Calculated properties

formula; space group; theory; result
NaBaHfSbO6; P42/mmc; HSE06; "volume of the unit cell 531.6 Å³; number of formula units Z 4"
hexagonal GdCuSn; P6₃mc, hexagonal; PBE; "unit cell volume 134.0 Å³; number of atoms in the cell 6"
monoclinic YS₂; P2₁/c, monoclinic; PBEsol; "conventional cell volume (Z = 4) 231.7 Å³; volume per atom 19.31 Å³"
trigonal Al₃As₂Sb; P3m1, trigonal; PBEsol; "volume of the unit cell (Z = 2) 299.5 Å³; volume per atom 24.96 Å³"